First-principles data

Calculations on Y3NbAl8 (R3m) with DFT-r2SCAN yield an interband ε2 (0.5 eV) of 56, an interband ε2 (0.75 eV) of 46, an interband ε2 (1 eV) of 32, an interband ε2 (1.25 eV) of 33, an interband ε2 (1.5 eV) of 35 and an interband ε2 (2 eV) of 30.

Calculations on Y₃Ca₃N₅ (P1̄, no. 2) with DFT-r2SCAN yield a bulk over shear modulus of 1.55, a longitudinal sound speed of 6.49 km/s, a transverse sound speed of 3.83 km/s, a mean sound speed of 4.24 km/s, a Debye temperature of 492 K and a minimum lattice thermal conductivity of 1.2 W/(m K).

With DFT-r2SCAN, we obtain for Cr₂NdB₆ (Immm, no. 71) a bulk modulus of 203 GPa.

Calculations on Co₂TiZr (Fm3̄m, no. 225) with DFT-r2SCAN yield a net magnetic moment of 0.46 μB per atom.

With DFT-HSE06, we obtain for Ti₃Se₂ (I4/mmm, no. 139) a calculated band gap of 0.00 eV.

Calculations on Al₅CuIr₄ (P4/mmm, no. 123) with DFT-r2SCAN yield a volume of 13.3 Å³ per atom.

With DFT-r2SCAN, we obtain for In₃WTi₄ (P4/mmm, no. 123) (remark: metallic, and in good metals electrons carry most of the heat) an electronic thermal conductivity by Wiedemann Franz at 300 K of 8.5 W/(m K), a bulk over shear modulus of 2.10, a longitudinal sound speed of 4.75 km/s, a transverse sound speed of 2.56 km/s, a mean sound speed of 2.86 km/s, a Debye temperature of 323 K and a minimum lattice thermal conductivity of 0.79 W/(m K).

Calculations on Zn₅Se₄S (P3m1, no. 156) (at 300 K) with DFT-r2SCAN yield a median free path (heat carriers) of 180 nm, a median speed (heat carriers) of 2.2 km/s and a median lifetime (heat carriers) of 70 ps.

Calculations on C₇H₄OBr₂ (P2₁/m, no. 11) with r²SCAN+rVV10 yield a distance to the next valence band of 0.00 eV.

With DFT-r2SCAN, we obtain for NiZr₂Si (Amm2, no. 38) a bulk modulus of 143 GPa.

With DFT-r2SCAN, we obtain for a-W₀.₇B₀.₃ (remark: a learned potential made the glass) a density of 16.6 g/cm³.

With DFT-r2SCAN, we obtain for Mo₃CoMgLiN₆ (P6̄c2, no. 188) a net magnetic moment of 0.00 μB per atom.

With DFT-r2SCAN, we obtain for TiPdF₆ (R3̄, no. 148) a mean on site force constant (Pd) of 217 N/m, a mean on site force constant (Ti) of 463 N/m and a mean on site force constant (F) of 130 N/m.

With DFT-r2SCAN, we obtain for AlCr₈Nb₂Hf (R3m, no. 160) a formation energy of 0.12 eV per atom.

With DFT-PBEsol, we obtain for Sr2PdH4 (I4/mmm) a volume of 14.3 Å³ per atom.

Calculations on Sc₂Br₃Cl (C2/m, no. 12) with r²SCAN+rVV10 yield an electron mass within layers of 1.6 m_e, an electron density of states mass of 5.8 m_e, an effective density of conduction states at 300 K of 3.5e+20 per cm³, a distance to the next conduction band of its spin of 0.03 eV, a distance to the conduction bottom of the other spin of 0.02 eV and a hole mass of 4.2 m_e.

With DFT-r2SCAN, we obtain for PbFCl-type NdSF a net magnetic moment of 1.00 μB per atom.

With DFT-r2SCAN, we obtain for the (011) surface of PbTi2O5 (Pmmn) (ending in O over Pb) an outer atoms move out from slab middle (O) of -0.07 Å.

Calculations on the In₀.₀₆₂₅Al₀.₉₃₇₅N–Al₀.₁₈₇₅Ga₀.₈₁₂₅N heterointerface grown on GaN(0001) with HSE06 with spin–orbit coupling (remark: this method failed a lab check: barrier for holes) yield a hole barrier from the first layer into the second of -0.394 eV.

Calculations on Zn₇Sr₂ (R3̄m, no. 166) with DFT-r2SCAN yield a formation energy of -0.21 eV per atom.

With DFT-r2SCAN, we obtain for FeGaAl (Pmmm) a field gradient Vzz (Al) of 6.30 ×10²¹ V/m², a field gradient's asymmetry (Al) of 0.27, a quadrupole coupling size (Al) of 22.3 MHz and a highest NQR line (Al) of 6.61 MHz.

Calculations on Cr₄AlCuSe₈ (F4̄3m, no. 216) with DFT-r2SCAN yield a site moments (Cu) of -0.09 μB and a site moments (Cr) of 2.92 μB.

Calculations on interstitial B diffusion in orthorhombic yttrium fluoride (-1 charge state, unpaired electrons: 2) with DFT-r2SCAN (remark: In HSE06 the form with 0 unpaired electrons is 0.13 eV lower, and its own barrier is 1.29 eV; this method missed its lab check) yield a migration barrier (within the (1 0 0) plane) of 1.22 eV.

With r²SCAN with HSE06 band edges, we obtain for a Bi-on-Cu antisite (BiCu) in CuBi₂SbO₆ (P2₁/c, no. 14) (remark: further charges may be stable) a transition level above valence band (+2/0) of 1.75 eV and a transition level below conduction band (+2/0) of 1.13 eV.

Calculations on a Zr atom occupying an Y lattice site (ZrY) in WY₆O₁₂ (R3̄, no. 148) with DFT-HSE06 (remark: further charges may be stable) yield a transition level above valence band (+1/0) of 3.55 eV and a transition level below conduction band (+1/0) of 0.98 eV.

In experiments on Co (Fm-3m), the band gap is 0 eV (A1, metallic, no gap). Calculations on fcc cobalt with DFT-r2SCAN yield a calculated band gap of 0.00 eV.

Calculations on a Si atom occupying a Ga lattice site (SiGa) in GaInCuAgTe₄ (I4̄, no. 82) with r²SCAN+rVV10 with HSE06 band edges yield a transition level above valence band (+1/0) of 1.10 eV and a transition level below conduction band (+1/0) of 0.01 eV.

Calculations on In₂AuZr₂ (Pmm2, no. 25) with DFT-r2SCAN yield a density of 9.04 g/cm³, an energy above competing phases of 15 meV/atom, a cohesive energy of 4.45 eV/atom and a states at Fermi level of 0.27 per eV per atom.

With DFT-r2SCAN, we obtain for Ta₂LaN₄ (Cmcm, no. 63) an elastic constant (C44) of 157 GPa, an elastic constant (C55) of 144 GPa and an elastic constant (C66) of 164 GPa.

With DFT-r2SCAN, we obtain for La6Ir3Te (P21/m) a volume of 30.9 Å³ per atom.

With r²SCAN+rVV10, we obtain for ZnBa₂TeSe₅ (Cmc2₁, no. 36) an energy above hull of 38 meV/atom, a cohesive energy of 3.72 eV/atom, a density of 5.54 g/cm³ and a formation energy with spin-orbit coupling of -1.253 eV/atom.

With DFT-PBEsol, we obtain for SnSi₃ (P4̄m2, no. 115) a volume of 23.2 Å³ per atom.